Simulation summary

SevenNet-l3i5 (machine-learned potential) gives InAl3NSb3 [R3m] (remark: without LO-TO splitting) a top zone-centre optical mode of 651 1/cm.
r2SCAN predicts that anti-ThCr2Si2-type Er2BiO2 [I4/mmm] has an unscreened plasma energy of the conduction electrons of 4.91 eV, a minimum Drude plasma frequency over polarization directions of 0.28 eV, a first (lowest) plasmon energy of 2.37 eV, a width of the transparent window on the high-energy side of the plasmon of 0.45 eV, a −Re(ε)/Im(ε) at a wavelength of 633 nm of 0.15 and a solar-weighted absorptance of an optically thick sample of 45 %.